Calculated properties

Q: What does r²SCAN give for ReAlGe (space group P4/nmm)?
A: The conventional cell volume is 85.92 Å³ and the number of atoms in the cell is 6.

Task: estimate the LDA result for SrAg4Zn (space group P-6m2).
Answer: conventional cell volume (Z = 1) 117.7 Å³ and volume per atom 19.61 Å³

Task: estimate the r²SCAN+D3(BJ) result for Ca4AgCuN2 (space group Amm2).
Answer: unit cell volume (16 atoms) 306.6 Å³

Task: estimate the r²SCAN result for Sc3Ni2Si4 (space group Pnma).
Answer: conventional cell volume (36 atoms) 550.4 Å³